DFT results

- Mg4PAsI2 (P2/m): DFT-HSE06 cell volume (8 atoms) 193.2 Å³
- LaZr3 (No. 187): r²SCAN+SOC unit cell volume (Z = 1) 103.7 Å³, volume per atom 25.92 Å³